Calculated properties

formula  case  theory  remark  change in n-type Schottky barrier height (doped − undoped) [eV]
B in place of Si at the interface of NiSi2(001) on Si(001)  1.69×10¹⁴ per cm²  HSE06 hybrid DFT  a nearly equal site gives another shift; an idealized interface; the same calculation in r2SCAN failed its lab check  0.39
interfacial P_Si in the C49-TiSi2(021)/Si(110) contact  1.19×10¹⁴ atoms/cm²  HSE06 hybrid DFT  an idealized interface; the same calculation in r2SCAN failed its lab check  0.02
Mg impurity on the Ga site at the Pd(001)/GaAs(001) interface  1.56×10¹⁴ atoms/cm²  r2SCAN meta-GGA  the Fermi level reaches a band edge; an idealized interface; this method failed its lab check on Si and Ge  0.37
interfacial tin impurity on silicon lattice sites, MoSi2(001) on Si(110)  1.59×10¹⁴ atoms/cm²  HSE06 hybrid DFT  an idealized interface; the same calculation in r2SCAN failed its lab check  -0.08
Sb substituting for As at the TiN(001)/In0.5Ga0.5As(001) interface  0.72×10¹⁴ atoms/cm²  r2SCAN meta-GGA  the Fermi level reaches a band edge; an idealized interface; this method failed its lab check on Si and Ge  0.02
C in place of Ge at the interface of Al(001) on Ge(001)  1.55×10¹⁴ per cm²  r2SCAN meta-GGA  another sort of site lies lower; the Fermi level reaches a band edge; an idealized interface; this method failed its lab check  0.15